Calculated properties

r2SCAN+rVV10 with HSE06 band edges gives Fm-3m PbS(100) on I-42d ZnSnAs2(100) a valence band lineup (PbS measured from ZnSnAs2) of -0.302 eV and a conduction band lineup (PbS measured from ZnSnAs2) of -0.502 eV.
HSE06 + SOC gives holes in LiLaGe2 in Pnma a maximum power factor divided by relaxation time at 300 K of 0.47 ×10¹⁰ W/(m K² s), a maximum power factor divided by relaxation time at 600 K of 0.51 ×10¹⁰ W/(m K² s) and a maximum power factor divided by relaxation time at 900 K of 0.069 ×10¹⁰ W/(m K² s).
DFT (r2SCAN) gives WFe14Si in Cmmm a volume of 12 A^3/atom.
DFT (r2SCAN) predicts that Ti2Fe2RhIrAl2 in P-4m2 has an elastic stiffness constant C11 of 408 GPa, an elastic stiffness constant C12 of 125 GPa, an elastic stiffness constant C13 of 130 GPa, an elastic stiffness constant C33 of 404 GPa, an elastic stiffness constant C44 of 141 GPa and an elastic stiffness constant C66 of 137 GPa.
DFT (r2SCAN) predicts that K3CuSb2 in P21 has a mass density of 3.37 g/cm³, a decomposition energy ΔEd (compound minus competing phases) of 52 meV per atom and an atomization energy per atom of 2.35 eV per atom.
r2SCAN + SOC predicts that C11H13BrN2O2 in P21 has a r2SCAN gap with SOC of 3.47 eV.
r2SCAN+rVV10 gives CoTaTe5 in Cmcm a reflectivity (450 nm) of 41 %, a reflectivity (550 nm) of 42 %, a reflectivity (633 nm) of 44 % and a reflectivity (650 nm) of 44 %.
DFT (r2SCAN) gives LaLuAl2O6 in P4/mmm an effective mass of electrons of 0.51 m0.
PET-OMat-S (machine-learned potential) gives a neutral phosphorus-on-nickel antisite defect (PNi) in NiSiP2 in P-4m2 (relative to the pure elements, supercell of 32 atoms) an energy of formation of 0.8 eV.
r2SCAN+U predicts that Sr2V2OF10 in Cmce has a mean Bader basin volume V_Bader of Sr of 16.1 Å3, a mean Bader basin volume V_Bader of V of 7.0 Å3, a mean Bader basin volume V_Bader of O of 16.7 Å3 and a mean Bader basin volume V_Bader of F of 14.1 Å3.
r2SCAN+rVV10 gives La8Bi5Te in I-4 a bulk modulus B of 49.0 GPa.
r2SCAN+rVV10 gives Na2SrP2S6·8H2O in C2/c a theoretical min. direct gap of 3.73 eV.
r2SCAN+rVV10 gives the (151) surface of HfGaGe in Cmcm an E_vac − EF of 4.0 eV.
GLLB-SC gives Au2ZnSiSe4 in Pmn21 (-1% [001] uniaxial strain) a theoretical minimum direct energy gap of 1.917 eV.
hybrid DFT (HSE06) gives InGa2F9 in P321 an electronic part of the relative permittivity (εel) of 2.16, a refraction index of 1.47, a n_max − n_min of 0.023, a below-bandgap Fresnel reflectance of 0.036 and an electronic part of the polarisability (αel) of 10.1 Å³ per formula unit.
DFT (r2SCAN) gives KBi(SO4)2 in R32 an E_hull of 33 meV per atom, an atomization energy per atom of 4.29 eV per atom, a mass density of 4.20 g/cm³ and a DFT+SOC formation energy of -1.590 eV per atom.